Calculated properties

* Cu3Al (space group P63/mmc): DFT (PBEsol) entropy at 298.15 K 120.40 J/(mol K)
* SnAs (space group No. 194): PET-OMAD-S (machine-learned potential) entropy at 298.15 K 87.04 J/(mol K)
* Ba3S2Se (space group No. 164): r2SCAN meta-GGA entropy at 298.15 K 249.42 J/(mol K)
* α-rhombohedral B, at a pressure of 2.5 GPa: PET-OMAD-S (machine-learned potential) entropy at 298.15 K 5.151 J/(mol K) [lab value: B (phase not stated) at ambient pressure: standard entropy 1.403 cal/(mol K) (298 K, crystalline boron)]
* BaO (space group No. 194): DFT (PBEsol) entropy at 298.15 K 69.40 J/(mol K) [lab value: BaO (Fm-3m): standard entropy 70.42 J/(mol K) (298 K)]
* hexagonal close-packed Rh: DFT (PBEsol) entropy at 298.15 K 32.02 J/(mol K) [lab value: Rh (Fm-3m): standard entropy 32 J/(mol K) (298 K)]
* ordered MgSe0.5Te0.5 (space group No. 156): DFT (PBEsol) entropy at 298.15 K 72.90 J/(mol K)
* hexagonal GaP: PET-OMAD-S (machine-learned potential) entropy at 298.15 K 54.72 J/(mol K) [lab value: GaP (F-43m): standard entropy 12.28 cal/(mol K) (298 K)]
* Sr3STe2 (space group P-3m1): PET-OMAD-S (machine-learned potential) entropy at 298.15 K 253.14 J/(mol K)
* HfZrCB (space group No. 123): PET-OMAD-S (machine-learned potential) entropy at 298.15 K 79.12 J/(mol K)
* GaAl2Sb3 (space group No. 156): DFT (PBEsol) entropy at 298.15 K 211.32 J/(mol K)
* low quartz (SiO2): PET-OMAD-S (machine-learned potential) entropy at 298.15 K 44.46 J/(mol K) [lab value: standard entropy 41 J/(mol K) (quartz, 298 K)]
* anti-Ruddlesden-Popper Ca4P2O: r2SCAN meta-GGA entropy at 298.15 K 204.40 J/(mol K)
* B2PN (space group No. 160): r2SCAN meta-GGA entropy at 298.15 K 30.892 J/(mol K)
* GaSb (space group R-3m): PET-OMAD-S (machine-learned potential) entropy at 298.15 K 80.18 J/(mol K) [lab value: GaSb (F-43m): standard entropy 76.1 J/(mol K) (298 K)]
* GaAlAsN (space group No. 156): PET-OMAD-S (machine-learned potential) entropy at 298.15 K 99.84 J/(mol K)
* CaAgP (space group No. 194): r2SCAN meta-GGA entropy at 298.15 K 106.11 J/(mol K)
* Ca2CrMoO8 (space group No. 119): DFT (PBEsol) entropy at 298.15 K 258.6 J/(mol K), directionally averaged long-wavelength refractive index 1.883, birefringence (ne − no) 0.107
* ordered W0.5Mo0.5Pt (space group No. 123): PET-OMAD-S (machine-learned potential) entropy at 298.15 K 73.16 J/(mol K)
* rhombohedral BaTiO3 (space group R3m): DFT (PBEsol) entropy at 298.15 K 107.45 J/(mol K) [lab value: BaTiO3 (P4mm): standard entropy 25.32 cal/(mol K) (298 K)]
* ordered W0.75Mo0.25 (space group No. 123): r2SCAN meta-GGA entropy at 298.15 K 31.39 J/(mol K)
* RbTlO2 (space group No. 166): DFT (PBEsol) entropy at 298.15 K 125.36 J/(mol K)
* NaNbSe2 (space group No. 194): PET-OMAD-S (machine-learned potential) entropy at 298.15 K 126.96 J/(mol K)
* Zr2Sn (space group I4/mmm): PET-OMAD-S (machine-learned potential) entropy at 298.15 K 108.27 J/(mol K)
* Sc2PSe (space group No. 123): DFT (PBEsol) entropy at 298.15 K 109.84 J/(mol K)
* CdPbTe2 (space group No. 166): r2SCAN meta-GGA entropy at 298.15 K 214.24 J/(mol K)
* ordered In0.5Ga0.5S (space group No. 140): DFT (PBEsol) entropy at 298.15 K 69.36 J/(mol K)
* Ca2MgSe3 (space group No. 164): r2SCAN meta-GGA entropy at 298.15 K 205.20 J/(mol K)
* BaTe (space group P63/mmc): PET-OMAD-S (machine-learned potential) entropy at 298.15 K 101.60 J/(mol K) [lab value: BaTe (Fm-3m): standard entropy 99.6 J/(mol K) (298 K)]
* δ-WN (space group P-6m2): PET-OMAD-S (machine-learned potential) entropy at 298.15 K 46.52 J/(mol K)
* TaAl3 (space group No. 123): PET-OMAD-S (machine-learned potential) entropy at 298.15 K 113.08 J/(mol K)
* BaSr2S3 (space group No. 164): DFT (PBEsol) entropy at 298.15 K 215.58 J/(mol K)